Simulation summary

r²SCAN gives Ru3AlTa (space group Cmcm) a unit cell volume (Z = 4) of 288.8 Å³.
r²SCAN gives CuZrO3 (space group P-1) a unit cell volume (Z = 2) of 131.5 Å³.
HISS gives W2V5Ta (space group I4/mmm) a unit cell volume (16 atoms) of 227.8 Å³.
PET-OMAD-S (machine-learned potential) gives cubic Laves phase PbAu2 a unit cell volume of 501.9 Å³ and a number of formula units Z of 8.
r²SCAN gives Pd5Ni4 (space group Immm) a unit cell volume of 239.3 Å³ and a number of atoms in the cell of 18.
r²SCAN predicts that Nb3NiBiPb3O13 (space group Pc) has a unit cell volume (Z = 2) of 593.0 Å³.
SevenNet-l3i5 (machine-learned potential) predicts that Co2Si (dicobalt silicide) (space group P63/mmc) has a unit cell volume of 64.68 Å³, a number of atoms in the cell of 6 and a volume per atom of 10.78 Å³.
r²SCAN predicts that YB6 (yttrium hexaboride) (space group Pm-3m) has a unit cell volume of 68.29 Å³, a number of formula units Z of 1 and a volume per atom of 9.756 Å³.
r2SCAN+rVV10 predicts that Al2NiS4 (space group P-3m1) has a unit cell volume of 135.3 Å³, a number of atoms in the cell of 7 and a volume per atom of 19.33 Å³.
CHGNet 0.3.0 (machine-learned potential) predicts that Y2O3 (yttrium oxide) (space group P-421c) has a unit cell volume of 372.7 Å³ and a number of atoms in the cell of 20.
HSE predicts that Zn2SnSiAs4 (space group I-42m) has a unit cell volume of 374.9 Å³ and a number of formula units Z of 2.
r²SCAN predicts that Rh7Ru3 (space group P-6m2) has a unit cell volume of 136.6 Å³, a number of atoms in the cell of 10 and a volume per atom of 13.66 Å³.
r2SCAN+rVV10 predicts that ScKSe2 (space group R-3m) has a unit cell volume (hexagonal axes) of 308.3 Å³ and a number of atoms in the cell of 12.
r²SCAN gives Hf2Zr2In (space group P21/m) a unit cell volume (10 atoms) of 223.7 Å³.
GGA-PBEsol predicts that PtGdSb (space group F-43m) has a unit cell volume of 283.6 Å³, a number of formula units Z of 4 and a volume per atom of 23.63 Å³.
r²SCAN predicts that CsCl-type RuSc has a unit cell volume of 32.57 Å³ and a number of formula units Z of 1.
GGA-PBEsol predicts that Ga3InP4 (space group Pmm2) has a unit cell volume of 170.6 Å³ and a number of formula units Z of 1.
PET-OMAD-S (machine-learned potential) predicts that WZrGe (space group P-62m) has a unit cell volume of 153.4 Å³ and a number of atoms in the cell of 9.
GGA-PBEsol gives InAlP2 (space group P3m1) a unit cell volume of 91.20 Å³, a number of atoms in the cell of 4 and a volume per atom of 22.80 Å³.
r2SCAN+rVV10 gives NpInTlCl6 (space group P42nm) a unit cell volume (18 atoms) of 632.7 Å³.
PET-MAD-S 1.6 (machine-learned potential) gives Bi6In3CaSr2 (space group C2/m) a unit cell volume of 740.3 Å³ and a number of formula units Z of 2.
GGA-PBEsol predicts that Al2NiTa (space group I4/mmm) has a unit cell volume of 114.8 Å³ and a number of formula units Z of 2.
r2SCAN+rVV10 predicts that CoTe3 (space group P2/m) has a unit cell volume (Z = 3) of 294.4 Å³.
r²SCAN gives GdTlCs2F6 (space group Fm-3m) a unit cell volume (Z = 4) of 919.6 Å³.
PET-OMat-S (machine-learned potential) gives B2Al2P3As (space group Amm2) a unit cell volume (16 atoms) of 266.3 Å³.
r²SCAN predicts that AuCs5O2Te (space group P4/mmm) has a unit cell volume (Z = 1) of 353.6 Å³.
r²SCAN gives TiCrIrAl (space group F-43m) a unit cell volume of 224.8 Å³, a number of atoms in the cell of 16 and a volume per atom of 14.05 Å³.
r2SCAN+rVV10 gives BiTiSe2 (space group R-3m) a unit cell volume (hexagonal axes, 12 atoms) of 291.1 Å³ and a volume per atom of 24.26 Å³.
PET-MAD-S 1.6 (machine-learned potential) gives Cd2CaSb2 (space group P-3m1) a unit cell volume of 144.6 Å³ and a number of atoms in the cell of 5.
GGA-PBEsol predicts that Ni3CuIr4 (space group Fmm2) has a unit cell volume (32 atoms) of 401.7 Å³ and a volume per atom of 12.55 Å³.
GGA-PBE predicts that SrZrO3 (strontium zirconate) (space group Amm2) has a unit cell volume of 146.2 Å³, a number of formula units Z of 2 and a volume per atom of 14.62 Å³.
r²SCAN gives BiSnNi2 (space group P-6m2) a unit cell volume (Z = 3) of 216.6 Å³.